DFT results

Within r²SCAN, CoNi14Pd in Amm2 is found to have an atomic volume of 11 Å3/atom.

NaCaPt2P2 in Pmc21 was studied in r²SCAN, where its average interband ε₂ between 800 and 2500 nm equals 6.7.

MnTi$_{2}$S$_{4}$ in #12 was studied in r²SCAN, where its relative change in magnetic moment per unit volumetric strain, (dM/M)/(dV/V) equals 0.85 and its bulk modulus equals 69.7 GPa.

Ni$_{3}$Ir in #12 was studied in r²SCAN, where its elastic constant C$_{46}$ equals 27.5 GPa.

BaAuIn$_{2}$Sn in #107 was studied in r²SCAN, where its magnitude of C$_{Q}$(In) equals 179 MHz, its highest NQR transition frequency for In equals 29.0 MHz, its EFG tensor eigenvalue V$_{zz}$ for Sn equals -2.74 ×10²¹ V/m² and its tin electric field gradient (EFG) asymmetry parameter equals 0.00.

Mg2ZnIrO6 in R3 was studied in r²SCAN, where its shear modulus μ equals 55.9 GPa, its Young modulus equals 149 GPa, its Poisson's coefficient ν equals 0.33, its crystal density equals 6.36 g/cm³, its bulk modulus equals 146 GPa and its universal anisotropic index equals 1.3.

K$_{2}$TlCl$_{3}$ in #71 was studied in HSE, where its atomic volume equals 33 Å3/atom.

As$_{2}$Se$_{3}$ in #12 was studied in r²SCAN+D4, where its crystal density equals 5.27 g/cm³ and its ΔE vs. competing phases equals 19 meV/atom. In experiments on As2Se3 (amorphous), the density is 4.63 g/cm³.

Within r²SCAN, the (011) surface of NbZnAl in #74 (top layer Nb, then Al) is found to have a work function Φ of 4.0 eV.

Within r²SCAN, Li4U3NpS8 in R-3m is found to have an atomic volume of 21 Å3/atom.

Na$_{2}$TbDyTe$_{4}$ in #10 was studied in r²SCAN+rVV10 shifted to the HSE06 gap (remark: 4f levels left out), where its calculated offset of the absorption onset above the band gap equals 1.07 eV, its direct-transition absorption onset at α = 10 × 10⁴ cm⁻¹ equals 2.90 eV, its optical absorption coefficient for vertical transitions at a wavelength of 589 nm equals 0.00 per μm and its η$_{max}$ of an ideal 0.5 μm thick solar cell (direct transitions only) equals 3.9 %.

Within r²SCAN, GePb$_{2}$ in #164 is found to have a density of electronic states g(E) within roughly 0.4 eV on either side of the Fermi level of 0.513 states/eV per atom.

Within r²SCAN, NaAgCO3 in Ibca is found to have a crystal density of 4.22 g/cm³ and an atomisation energy per atom of 4.71 eV atom⁻¹.

CaMg$_{2}$Cu$_{4}$ in #139 was studied in r²SCAN, where its EFG tensor eigenvalue V$_{zz}$ for Ca equals -0.43 ×10²¹ V/m², its calcium electric field gradient (EFG) asymmetry parameter equals 0.00, its magnitude of C$_{Q}$(Ca) equals 0.428 MHz, its highest NQR transition frequency for Ca equals 0.092 MHz, its EFG tensor eigenvalue V$_{zz}$ for Mg equals -0.07 ×10²¹ V/m² and its magnesium electric field gradient (EFG) asymmetry parameter equals 0.00.

V$_{2}$Co$_{3}$Ni$_{3}$ in #47 was studied in r²SCAN, where its atomic volume equals 11 Å3/atom.

Ti3MoAl2 in Cmmm was studied in GGA-PBEsol, where its atomic volume equals 16 Å3/atom.

Within PET-OMat-S (machine-learned potential), Ti$_{4}$AlN$_{4}$ in #87 is found to have an atomic volume of 10 Å3/atom.

Within r²SCAN+rVV10, Ba4SrCl10 in I4/m is found to have a calculated band gap of 5.8 eV.

In$_{5}$Ga$_{2}$Sn$_{4}$ in #10 was studied in r²SCAN, where its optical dielectric constant (real part, 633 nm) equals -45 and its imaginary relative permittivity (2nk) at 633 nm equals 21.

Within r²SCAN, NaRh$_{6}$B$_{4}$ in #191 is found to have a formation energy per atom of -0.2 eV atom⁻¹.

Within r²SCAN+D3(BJ), TiPtS2Se2 in P-3m1 (at 6 GPa) is found to have an atomic volume of 18 Å3/atom.

Within r²SCAN+rVV10, B1 TlCl is found to have a formation energy per atom of -1.2 eV atom⁻¹. When TlCl (CsCl type, Pm-3m) is measured, the formation enthalpy is -204 kJ/mol.

Within r²SCAN, Y$_{3}$Ir$_{2}$AuIn$_{3}$ in #189 is found to have an electron–phonon coupling constant λ of 0.64, a partial λ of the lowest three phonon branches relative to λ$_{tot}$ of 28 %, a superconducting transition temperature of 2.1 K, a superconducting critical temperature T$_{c}$ (anisotropic calculation) of 2.2 K, a McMillan T$_{c}$ of 2.3 K and an Allen–Dynes T$_{c}$ of 2.4 K.

The Sc vacancy (V$_\text{Sc}$) in spinel CdSc$_{2}$Se$_{4}$ was studied in r²SCAN+rVV10 with HSE06 band edges (remark: further charges may be stable), where its double donor level (2+/1+) above E$_{v}$ equals 0.19 eV, its double donor level (2+/1+) below E$_{c}$ equals 1.17 eV, its transition level (1+/2-) above E$_{v}$ equals 0.64 eV, its transition level (1+/2-) below E$_{c}$ equals 0.72 eV, its triple acceptor level (2-/3-) above E$_{v}$ equals 0.83 eV and its triple acceptor level (2-/3-) below E$_{c}$ equals 0.53 eV.